Calculations on CdZn$_3$O$_4$ [P3m1] with PBE yield a cell volume (8 atoms) of 107.2 Å³. Calculations on VNbN$_2$ [P$\bar{6}$m2] with r2SCAN yield a unit cell volume (4 atoms) of 38.46 Å³. With SevenNet-l3i5 (machine-learned potential), we obtain for K$_3$BiF$_6$ [R3] a cell volume V (hexagonal axes) of 626.7 Å³ and a number of formula units Z of 3. Calculations on SrPbAsBr [Pmm2] with PET-MAD-S 1.6+D3(BJ) (machine-learned potential) yield a unit cell volume (Z = 1) of 171.4 Å³ and a volume per atom of 42.85 Å³. With PBEsol, we obtain for Ca4PtAu [C2/c] a volume of the conventional unit cell of 673.7 Å³, a number of atoms in the cell of 24 and a volume per atom of 28.07 Å³. With r2SCAN, we obtain for Sn$_7$C [P3m1] a cell volume (8 atoms) of 243.2 Å³. Calculations on GdVO4 [I41/amd] with r2SCAN yield a cell volume V of 330.6 Å³, a number of atoms in the cell of 24 and a volume per atom of 13.78 Å³. Calculations on IrRhZnSn [F$\bar{4}$3m] with MACE-MPA-0 (machine-learned potential) yield a unit cell volume (Z = 4) of 246.8 Å³. With r2SCAN, we obtain for Mn$_3$SiN [I4/mcm] a unit cell volume (20 atoms) of 228.4 Å³. Calculations on NIBr [C2/m] with r2SCAN+rVV10 yield a volume of the conventional unit cell of 396.1 Å³, a number of formula units Z of 4 and a volume per atom of 33.01 Å³. With PET-OMat-S (machine-learned potential), we obtain for LuCo$_3$P$_2$ [P6/mmm] a unit cell volume of 77.12 Å³ and a number of atoms in the cell of 6. With PET-OMat-S (machine-learned potential), we obtain for VTaC2 [P4/mmm] a volume of the conventional unit cell of 41.18 Å³ and a number of atoms in the cell of 4. Calculations on Ni$_2$SnSb [P$\bar{6}$m2] with MACE-MPA-0 (machine-learned potential) yield a volume of the conventional unit cell of 70.60 Å³ and a number of atoms in the cell of 4. With SevenNet-0 (machine-learned potential), we obtain for HfVW [Imma] a volume of the conventional unit cell of 209.3 Å³ and a number of atoms in the cell of 12. With AM05, we obtain for HfNiSi [P4/nmm] a cell volume V of 86.40 Å³, a number of formula units Z of 2 and a volume per atom of 14.40 Å³. Calculations on SrMg$_2$O$_3$ [Pmmn] with r2SCAN yield a unit cell volume (Z = 8) of 607.2 Å³. Calculations on Cu2HPS4 [P1] with PBEsol yield a volume of the unit cell of 130.2 Å³ and a number of atoms in the cell of 8. With BLYP, we obtain for LiIrIn$_2$ [Fm$\bar{3}$m] a volume of the unit cell of 299.8 Å³ and a number of formula units Z of 4. Calculations on In2GaAlP4 [P-4m2] with SCAN yield a cell volume V (8 atoms) of 181.9 Å³ and a volume per atom of 22.74 Å³. Calculations on Si3CGe2 [Imm2] with PET-MAD-S 1.6 (machine-learned potential) yield a cell volume V of 202.4 Å³ and a number of formula units Z of 2. With MEAM (force field), we obtain for MnFe$_3$ [P4/mmm] a unit-cell volume (4 atoms) of 47.39 Å³. With MACE-MPA-0 (machine-learned potential), we obtain for Ba3As2O8 [R-3m] a cell volume V (hexagonal axes, Z = 3) of 637.6 Å³. With MACE-MPA-0 (machine-learned potential), we obtain for Y$_3$ScO$_6$ [P3m1] a volume of the conventional unit cell (10 atoms) of 132.5 Å³. Calculations on GaAl$_3$NSb$_3$ [Cm] with PET-MAD-S 1.6 (machine-learned potential) yield a volume of the unit cell (16 atoms) of 374.9 Å³. With r2SCAN, we obtain for Na2YBiTe2Se2 [P2/m] a unit-cell volume of 237.2 Å³ and a number of formula units Z of 1. Calculations on TiNb$_2$CN$_2$ [I4/mmm] with HSE06 yield a cell volume (12 atoms) of 125.3 Å³ and a volume per atom of 10.44 Å³. With r2SCAN, we obtain for Ac2O2S [P-3m1] a unit cell volume of 110.7 Å³ and a number of formula units Z of 1. With r2SCAN+rVV10, we obtain for C$_{13}$H$_{16}$O$_5$ [C2] a cell volume of 1134 Å³, a number of atoms in the cell of 136 and a volume per atom of 8.340 Å³. With r2SCAN, we obtain for Hf$_2$CTe [R3m] a unit cell volume (hexagonal axes) of 210.4 Å³ and a number of atoms in the cell of 12. Calculations on Ca$_3$SO$_6$ [R$\bar{3}$] with LAK yield a volume of the unit cell (hexagonal axes) of 341.9 Å³ and a number of formula units Z of 3. With r2SCAN, we obtain for Y$_2$W$_3$O$_{12}$ (yttrium tungstate) [Pba2] a unit cell volume (Z = 4) of 1142 Å³ and a volume per atom of 16.80 Å³. With PET-OMat-S (machine-learned potential), we obtain for In$_4$NP$_2$Sb [P3m1] a volume of the unit cell of 206.5 Å³ and a number of formula units Z of 1.